| compound | space group | system | functional | remark | result |
|---|---|---|---|---|---|
| rhombohedral Np₃LaNa₄Se₈ | R3̄m, no. 166 | - | r²SCAN+rVV10 | - | magnetization 0.32 T |
| GaLiSi₂O₆ clinopyroxene | C2/c, no. 15 | - | r2SCAN | - | calculated minimum direct band gap 5.526 eV |
| Mg3Cd3S2Se4 | Cm | Sb substituting for Se (site 2 of 4), 1 in 12 | PBEsol+SOC | doubtful | total magnetic moment per cell 0.021 μB; max. atomic spin moment ms 0.001 μB |
| rhombohedral ScLaBa₃S₆ | R3̄c, no. 167 | - | r²SCAN + spin-orbit coupling | - | VB split-off energy 0.12 eV; spin splitting ΔEVB 0.00 meV; valence-band spin-splitting constant 0.00 eV Å; conduction band spin-splitting energy 0.00 meV; spin-splitting coefficient αCB 0.00 eV Å |
| rhombohedral BiI₃ | - | Cu interstitial defect (Cuᵢ) | r²SCAN+rVV10 with HSE06 band edges | further charges may be stable | zero-phonon line energy E_ZPL for capture of a hole by the defect with charge -1 1.99 eV; relaxation energy E_rel (hole capture, initial charge -1) 0.65 eV; average phonon energy for hole capture in charge state -1 10 meV; Huang–Rhys factor S (lower bound, hole capture, q = -1) 64.4; crossing-point barrier for nonradiative multiphonon hole capture by the center in charge state -1 0.69 eV; photoluminescence peak energy for radiative recombination of a valence-band hole with the defect in charge state -1 1.34 eV |
| orthorhombic RhMgCuO₄ | Imma, no. 74 | - | r2SCAN | - | volume 10.7 A^3/atom |
| Ca3MoN4 | Pmn21 | - | r2SCAN | - | isochoric specific heat capacity (298 K) 0.559 kJ/(kg K) |
| rhombohedral PtZnBa₃O₆ | R3̄c, no. 167 | F atom occupying an O lattice site (FO) | r²SCAN with HSE06 band edges | - | number of unpaired spins in charge state +1 0.00; number of unpaired spins in charge state 0 1; number of unpaired spins in charge state -1 0.00 |
| tetragonal BiSmO₂Br₂ | P4mm, no. 99 | - | r²SCAN+rVV10 shifted to the HSE06 gap | - | long-wavelength refractive index 2.27; ε∞ 5.15; real refractive index (589 nm) 2.35; long-wavelength birefringence 0.118; optical anisotropy Δn (589 nm) 0.131; Abbe number 21 |
| NaTl2GaI4 | P2/m | - | r²SCAN + spin-orbit coupling | - | spin splitting ΔEVB 0.00 meV; valence-band spin-splitting constant 0.00 eV Å; conduction band spin-splitting energy 0.00 meV; spin-splitting coefficient αCB 0.00 eV Å |
| tetragonal Au₂Fe | I4/mmm, no. 139 | - | r2SCAN | - | elastic constant C11 200 GPa; elastic constant C12 122 GPa; elastic constant C13 130 GPa; elastic constant C33 176 GPa; elastic constant C44 37.8 GPa; elastic constant C66 23.7 GPa |
| hexagonal SnPtNd | P6̄2m, no. 189 | - | r2SCAN | - | elastic constant C11 177 GPa; elastic constant C12 65.2 GPa; elastic constant C13 84.8 GPa; elastic constant C33 165 GPa; elastic constant C44 59.2 GPa |
| hexagonal WSn₂Se₂ | P6₃/mmc, no. 194 | - | r2SCAN | - | ratio of the second-largest to the largest principal plasma energy 1; planar-surface αs 41 %; T_vis (daylight, 10 nm thick film) 34 %; plasmonic figure of merit −ε′/ε″ at 633 nm 0.19; power reflection coefficient at 633 nm 59 %; polarization-dependent reflectance difference (633 nm) 27 points |
| monoclinic HfCrBaO₆ | P2₁/m, no. 11 | - | r2SCAN | - | crystallographic density Dx 4.97 g/cc; energy relative to competing phases 194 meV per atom; atomization energy per atom 6.01 eV/atom |
| cubic ordered RbCl₀.₂₅Br₀.₇₅ | Pm3̄m, no. 221 | -1.2% uniaxial strain along [110] | BEEF-vdW | - | volume 42.9 A^3/atom |
| 27R-SiC | - | -3% uniaxial strain along [1-100] | non-SCC DFTB (tight binding) | - | lowest q = 0 optical phonon frequency ν_opt (minus sign if imaginary) 104.2 cm-1 |
| orthorhombic Cs₂Te₃ (112) | Cmc2₁, no. 36 | - | r²SCAN+rVV10 | - | specific surface energy 0.26 J/m2 |
| tetragonal Co₄MoHfMg₂ | P4/mmm, no. 123 | - | r2SCAN | - | bulk modulus K 136 GPa |
| tetragonal RuHfSc₄ | P4/mmm, no. 123 | - | r2SCAN | - | ρλ along the c-axis 38.57 10⁻¹⁶ Ω m² |
| triclinic Hg₂LiBr₅ | P1, no. 1 | - | r²SCAN+rVV10 | - | average QTAIM charge of Li 0.91 e; average QTAIM charge of Hg 0.70 e; average QTAIM charge of Br -0.46 e |
| monoclinic C₁₂H₈CdN₈ | C2/c, no. 15 | - | r²SCAN+rVV10 | - | electron mass parallel to the c-axis 7.3 m_0; me*[010] 16 m_0 |
| tetragonal ordered Mg₀.₅Hg₀.₅GeP₂ | I4̄, no. 82 | start: r²SCAN | GW (G0W0 from r²SCAN) | - | calculated electronic band gap 1.81 eV |
| orthorhombic InNi₉Y₂ | Cmmm, no. 65 | - | r2SCAN | - | electric field gradient (EFG) Vzz at yttrium nuclei 7.60 ×10²¹ V/m²; electric field gradient asymmetry η at the yttrium nucleus 0.37; electric field gradient (EFG) Vzz at indium nuclei -16.2 ×10²¹ V/m²; electric field gradient asymmetry η at the indium nucleus 0.75; magnitude of the In quadrupole coupling constant 303 MHz; highest NQR transition frequency for In 48.0 MHz |
| trigonal TcIn₃₆Te₁₇Se₁₈ | P3m1, no. 156 | - | r²SCAN+rVV10 | - | heat of formation -0.47 eV/atom |